At the r2SCAN level, TiTaRe2 (Pmmm) shows a ρ(300 K) of 6.6 uOhm cm.